Calculated properties

* ThIrBC (space group P4/nmm, no. 129): r2SCAN meta-GGA occupied B 2p band center relative to the Fermi level -4.89 eV, n(C 2p) per atom summed over filled states 3.2, occupied C 2p band center relative to the Fermi level -2.46 eV
* Bi3AsSe2 (space group C2/c, no. 15): r2SCAN+rVV10 occupied As 4p band center relative to the Fermi level -3.23 eV, n(Se 4p) per atom summed over filled states 4.5, occupied Se 4p band center relative to the Fermi level -3.73 eV
* GaNb2Te4 (space group P2_1/c, no. 14): r2SCAN+rVV10 occupied Te 5s band center relative to the Fermi level -11.04 eV, n(Te 5p) per atom summed over filled states 4.1, occupied Te 5p band center relative to the Fermi level -2.73 eV
* CuGaRhS4 (space group P4_122, no. 91): r2SCAN meta-GGA occupied Rh 4d band center relative to the Fermi level -2.63 eV, n(S 3p) per atom summed over filled states 4.5, occupied S 3p band center relative to the Fermi level -3.27 eV
* LaFe2P2 (space group I4/mmm, no. 139): r2SCAN meta-GGA occupied P 3p band center relative to the Fermi level -4.23 eV
* InTe2Se (space group P2_1/m, no. 11): r2SCAN+rVV10 occupied Te 5p band center relative to the Fermi level -3.19 eV, n(Se 4p) per atom summed over filled states 4.5, occupied Se 4p band center relative to the Fermi level -3.50 eV
* NbVCAs (space group P6_3mc, no. 186): r2SCAN meta-GGA occupied As 4s band center relative to the Fermi level -11.94 eV, n(As 4p) per atom summed over filled states 3.6, occupied As 4p band center relative to the Fermi level -4.10 eV
* LaNi2AsP (space group P4/nmm, no. 129): r2SCAN meta-GGA occupied As 4s band center relative to the Fermi level -11.56 eV, n(As 4p) per atom summed over filled states 3.5, occupied As 4p band center relative to the Fermi level -4.35 eV, n(P 3p) per atom summed over filled states 3.8, occupied P 3p band center relative to the Fermi level -4.12 eV
* Cm2AsSe (space group R-3m): r2SCAN+rVV10 occupied As 4p band center relative to the Fermi level -3.03 eV, n(Se 4p) per atom summed over filled states 4.4, occupied Se 4p band center relative to the Fermi level -4.62 eV
* Y5BiSb4 (space group Immm, no. 71): r2SCAN+rVV10 occupied Sb 5s band center relative to the Fermi level -9.16 eV, n(Sb 5p) per atom summed over filled states 3.9, occupied Sb 5p band center relative to the Fermi level -2.30 eV
* TlMnNbTe3 (space group P2_1/m, no. 11): r2SCAN+rVV10 occupied Nb 4d band center relative to the Fermi level -2.44 eV, n(Te 5s) per atom summed over filled states 1.8, occupied Te 5s band center relative to the Fermi level -11.58 eV, n(Te 5p) per atom summed over filled states 4.4, occupied Te 5p band center relative to the Fermi level -3.12 eV
* Cs2SbCl6 (space group I4_1/amd, no. 141): r2SCAN+rVV10 occupied Cl 3p band center relative to the Fermi level -3.15 eV
* Am2Se2S (space group Cmcm, no. 63): r2SCAN+rVV10 occupied S 3p band center relative to the Fermi level -2.92 eV
* InCrTe3 (space group P2_1/m, no. 11): r2SCAN+rVV10 occupied Te 5s band center relative to the Fermi level -11.16 eV, n(Te 5p) per atom summed over filled states 4.4, occupied Te 5p band center relative to the Fermi level -2.65 eV
* La2Ni4BiAs3 (space group P-4m2): r2SCAN meta-GGA occupied Bi 6s band center relative to the Fermi level -11.62 eV, n(Bi 6p) per atom summed over filled states 3.2, occupied Bi 6p band center relative to the Fermi level -3.99 eV, n(As 4s) per atom summed over filled states 1.6, occupied As 4s band center relative to the Fermi level -11.58 eV, n(As 4p) per atom summed over filled states 3.7
* Y3CTe2 (space group Immm, no. 71): r2SCAN+rVV10 occupied Te 5p band center relative to the Fermi level -3.97 eV
* Hg2GaBr (space group P2_1/m, no. 11): r2SCAN+rVV10 occupied Br 4p band center relative to the Fermi level -3.98 eV
* La4BiSeS2 (space group P2/m, no. 10): r2SCAN+rVV10 occupied Bi 6p band center relative to the Fermi level -2.24 eV, n(Se 4p) per atom summed over filled states 4.5, occupied Se 4p band center relative to the Fermi level -4.05 eV, n(S 3p) per atom summed over filled states 4.5, occupied S 3p band center relative to the Fermi level -4.65 eV
* Zn2InSb2 (space group I4/mmm, no. 139): r2SCAN+rVV10 occupied Sb 5s band center relative to the Fermi level -9.16 eV, n(Sb 5p) per atom summed over filled states 3.9, occupied Sb 5p band center relative to the Fermi level -2.79 eV
* Na3Ce3TiS8 (space group R-3m, no. 166): r2SCAN meta-GGA occupied S 3p band center relative to the Fermi level -3.19 eV
* In5Bi2 (space group C2/m, no. 12): r2SCAN+rVV10 occupied Bi 6p band center relative to the Fermi level -2.72 eV
* AgGe2Te4 (space group P-42m, no. 111): r2SCAN+rVV10 occupied Te 5s band center relative to the Fermi level -11.72 eV, n(Te 5p) per atom summed over filled states 4.2, occupied Te 5p band center relative to the Fermi level -3.21 eV
* La3Sb2P (space group Fddd): r2SCAN+rVV10 occupied Sb 5p band center relative to the Fermi level -1.55 eV, n(P 3p) per atom summed over filled states 4.0, occupied P 3p band center relative to the Fermi level -1.90 eV
* ordered LaHf0.5Zr0.5P2 (space group P2/m, no. 10): r2SCAN meta-GGA occupied P 3p band center relative to the Fermi level -3.19 eV